First-principles data

| formula | space group | method | result |
|---|---|---|---|
| ErTeI | Pmmn | r2SCAN+rVV10 | EFG V_zz (Te) 4.41 ×10²¹ V/m²; EFG asymmetry (Te) 0.02; EFG V_zz (I) -15.8 ×10²¹ V/m²; EFG asymmetry (I) 0.23; I quadrupolar coupling magnitude 262 MHz; highest NQR transition frequency for I 77.9 MHz |
| Y₂VNi₉ | P4/mmm | r²SCAN | EFG V_zz (Y) -0.86 ×10²¹ V/m²; EFG asymmetry (Y) 0.00; EFG V_zz (V) -1.30 ×10²¹ V/m²; EFG asymmetry (V) 0.00; V quadrupolar coupling magnitude 1.64 MHz; highest NQR transition frequency for V 0.350 MHz |
| Ba₂HfTe₄ | P2₁/m | r2SCAN+rVV10 | EFG V_zz (Hf) 8.90 ×10²¹ V/m²; EFG asymmetry (Hf) 0.18; Hf quadrupolar coupling magnitude 725 MHz; highest NQR transition frequency for Hf 155 MHz |
| YFe₂SiP | I4mm | r²SCAN | EFG V_zz (Y) -4.43 ×10²¹ V/m²; EFG asymmetry (Y) 0.23; EFG V_zz (Fe) -0.35 ×10²¹ V/m²; EFG asymmetry (Fe) 0.95; EFG V_zz (Si) 3.57 ×10²¹ V/m²; EFG asymmetry (Si) 0.21 |
| Tl₃SrZn₂F₉ | P3̄m1 | r²SCAN | EFG V_zz (Sr) -6.82 ×10²¹ V/m²; EFG asymmetry (Sr) 0.00; Sr quadrupolar coupling magnitude 50.3 MHz; highest NQR transition frequency for Sr 8.38 MHz; EFG V_zz (Zn) 0.89 ×10²¹ V/m²; EFG asymmetry (Zn) 0.00 |
| CaLa₂YTe₄ | P2/m | r2SCAN+rVV10 | EFG V_zz (Ca) 0.04 ×10²¹ V/m²; EFG V_zz (Y) -0.53 ×10²¹ V/m²; EFG asymmetry (Y) 0.04 |
| La₂InSb | Cmcm | r2SCAN+rVV10 | EFG V_zz (In) -9.87 ×10²¹ V/m²; EFG asymmetry (In) 0.62; In quadrupolar coupling magnitude 184 MHz; highest NQR transition frequency for In 29.7 MHz; EFG V_zz (Sb) -3.84 ×10²¹ V/m²; EFG asymmetry (Sb) 0.10 |
| C11H16N2O6Zn | P1 | r2SCAN+rVV10 | EFG V_zz (Zn) -2.52 ×10²¹ V/m²; EFG asymmetry (Zn) 0.56; Zn quadrupolar coupling magnitude 7.45 MHz; highest NQR transition frequency for Zn 2.12 MHz |
| RhGeTe | P2₁/c | r²SCAN | EFG V_zz (Te) -5.47 ×10²¹ V/m²; EFG asymmetry (Te) 0.77 |
| RbLaCr₂O₈ | P4/nnc | r²SCAN | EFG V_zz (Rb) 3.54 ×10²¹ V/m²; EFG asymmetry (Rb) 0.00; Rb quadrupolar coupling magnitude 11.4 MHz; highest NQR transition frequency for Rb 5.72 MHz; EFG V_zz (La) 7.03 ×10²¹ V/m²; EFG asymmetry (La) 0.00 |
| La2Co3CuGe4 | P-4m2 | r²SCAN | EFG V_zz (La) 5.77 ×10²¹ V/m²; EFG asymmetry (La) 0.43; La quadrupolar coupling magnitude 28.7 MHz; highest NQR transition frequency for La 6.03 MHz; EFG V_zz (Cu) 0.59 ×10²¹ V/m²; EFG asymmetry (Cu) 0.00 |
| Ba₄AsSe₃ | I4/mmm | r2SCAN+rVV10 | EFG V_zz (As) -19.0 ×10²¹ V/m²; EFG asymmetry (As) 0.17; As quadrupolar coupling magnitude 143 MHz; highest NQR transition frequency for As 71.9 MHz |